We ran r2SCAN+rVV10 on Cd2ZnTe3 (space group C2) and found that its cell volume (Z = 4) is 774.7 Å³.
When La4AgO7 (space group C2/m) is calculated with r2SCAN+rVV10, the unit cell volume (24 atoms) is 373.7 Å³.
We ran SevenNet-0 (machine-learned potential) on MnIr3 (space group P63/mmc) (remark: not the ground state) and found that its unit cell volume is 110.9 Å³, its number of formula units Z is 2 and its volume per atom is 13.87 Å³.
When Tb8CoGa3 (space group P63mc) is calculated with r²SCAN, the unit cell volume (24 atoms) is 601.4 Å³ and the volume per atom is 25.06 Å³.
When Sc5S4Cl2 (space group P3m1) is calculated with r²SCAN, the unit cell volume is 213.5 Å³ and the number of formula units Z is 1.
We ran r2SCAN+rVV10 on Sc2TeSe2 (space group Fddd) and found that its unit-cell volume is 2075 Å³ and its number of atoms in the cell is 80.
We ran r²SCAN on Cs4ZnP2 (space group R-3m) and found that its volume of the conventional unit cell (hexagonal axes) is 907.0 Å³ and its number of atoms in the cell is 21.
When Sc3GaC (space group Pm-3m) is calculated with PET-MAD-S 1.6 (machine-learned potential), the unit cell volume is 88.50 Å³ and the number of formula units Z is 1.